First-principles data

formula, space group, theory, result
Hg3CdTe4, Pc, BEEF-vdW, cell volume 609.5 Å³; number of atoms in the cell 16; volume per atom 38.09 Å³
Sc2SeTe, P6_3/mmc, r²SCAN-L, unit-cell volume 184.5 Å³; number of formula units Z 2
MoNiRu, P2_1/m, DFT-PBEsol, unit cell volume (Z = 2) 78.00 Å³
CNNbW, P-6m2, DFT-PBEsol, unit cell volume (4 atoms) 48.30 Å³; volume per atom 12.08 Å³